Calculated properties

| compound | symmetry | case | method | remark | result |
|---|---|---|---|---|---|
| molybdenum(IV) telluride | P-6m2 | hole transport | r2SCAN+SOC | The undoped crystal's own electrons and holes change the coefficient by 10 μV/K or more up to 10¹⁹ per cm³ at 900 K, and the second set's often at heavier doping and lower temperature too. Those values hang on the gap, and on giving electrons and holes the same relaxation time. r2SCAN usually makes a gap too narrow. HSE06 gives these bands a gap of 1.25 eV | highest power factor over relaxation time (300 K) 5.3 ×10¹⁰ W/(m K² s); highest power factor over relaxation time (600 K) 17 ×10¹⁰ W/(m K² s); highest power factor over relaxation time (900 K) 34 ×10¹⁰ W/(m K² s) |
| Zr4Fe4Si7 | I4/mmm | - | r²SCAN | - | interband ε2 (3 eV) 15; interband ε2 (5 eV) 12 |
| amorphous zirconium-aluminum-oxygen (18.2 at.% Zr, 18.2 at.% Al and 63.6 at.% O) | - | boron dopant on an aluminum site (B_Al), arithmetic mean over sites | HSE | this method failed its lab check; a learned potential made the glass; the carrier often lies away from the defect | transition level above valence band (+1/0) 1.02 eV; transition level below conduction band (+1/0) 4.25 eV; transition level above valence band (0/-1) 4.66 eV; transition level below conduction band (0/-1) 0.62 eV |
| caesium hexachloroosmate(IV) | Fm-3m | - | r2SCAN+rVV10 shifted to the HSE06 gap | - | refractive index at long wavelengths 2.00; electronic permittivity 3.98; refractive index at 589 nm 1.65; onset of direct absorption at 1 per μm 1.63 eV; calculated onset above band gap 0.05 eV; onset of direct absorption at 10 per μm 1.63 eV |